Computed values

compound, symmetry, method, result
LaAlSi, I41md, r²SCAN, cell volume V (Z = 4) 275.3 Å³
Sn2Te3, P-3m1, LDA, cell volume V 154.2 Å³; number of formula units Z 1
La4GeSi3, Pmm2, HSE06, cell volume V 207.9 Å³; number of atoms in the cell 8
Cd5HgSe3Te3, P3m1, Stillinger-Weber (force field), cell volume V (12 atoms) 368.5 Å³
K3ReO2(CN)4, P-1, r²SCAN+rVV10, cell volume V (Z = 1) 259.3 Å³; volume per atom 18.52 Å³
Fe4CoAl5, P4/m, r²SCAN, cell volume V 123.1 Å³; number of atoms in the cell 10; volume per atom 12.31 Å³
L10 VRh, -, PBEsol, cell volume V (2 atoms) 26.37 Å³
PtCrO2, C2/m, PBE, cell volume V 90.09 Å³; number of atoms in the cell 8
Ti3Pt2PdCu2Al, Amm2, HSE06, cell volume V 263.4 Å³; number of formula units Z 2
face-centered cubic aluminum, -, PBEsol, cell volume V 64.04 Å³; number of atoms in the cell 4
Eu2Ag2Al, Immm, SevenNet-0 (machine-learned potential), cell volume V 261.2 Å³; number of formula units Z 2; volume per atom 26.12 Å³
Ag2B, Pnnm, PET-OMat-S (machine-learned potential), cell volume V (6 atoms) 94.25 Å³